When tetragonal Ga5FeRu4 (space group No. 123) is calculated with GGA-PBEsol, the cell volume is 130.7 Å³ and the number of formula units Z is 1.
When tetragonal Al2ZnY3 (space group No. 123) is calculated with r²SCAN, the cell volume is 139.1 Å³ and the number of atoms in the cell is 6.
We ran GGA-PBEsol on tetragonal Li4Sc3 (space group No. 139) and found that its cell volume is 288.9 Å³ and its number of formula units Z is 2.
When Rb2UO4 (space group I4/mmm) is calculated with r2SCAN+rVV10, the cell volume (Z = 2) is 260.8 Å³ and the volume per atom is 18.63 Å³.
We ran GGA-PBE on antiperovskite Sc3InC (space group Pm-3m) and found that its cell volume is 94.61 Å³ and its number of formula units Z is 1.
We ran r²SCAN on rhombohedral LaCsSSe (space group No. 160) and found that its cell volume (hexagonal axes) is 415.7 Å³, its number of atoms in the cell is 12 and its volume per atom is 34.65 Å³.
When monoclinic PuY2K3S6 (space group No. 12) is calculated with r2SCAN+rVV10, the cell volume (24 atoms) is 622.6 Å³.
We ran GGA-PBEsol on orthorhombic AlGaBiAs3 (space group No. 20) and found that its cell volume (24 atoms) is 636.8 Å³.
We ran GGA-PBEsol on tetragonal TiHfPb2O6 (space group No. 99) and found that its cell volume is 132.8 Å³, its number of formula units Z is 1 and its volume per atom is 13.28 Å³.
We ran r2SCAN+D3(BJ) on AuSb2F12 (space group P-1) and found that its cell volume (15 atoms) is 211.1 Å³.
When orthorhombic tridymite (SiO2) (space group C2221) is calculated with non-SCC DFTB (tight binding), the cell volume is 333.7 Å³ and the number of atoms in the cell is 24.
When monoclinic TiSiN2O (space group No. 9) is calculated with GGA-PBEsol, the cell volume is 282.3 Å³ and the number of atoms in the cell is 20.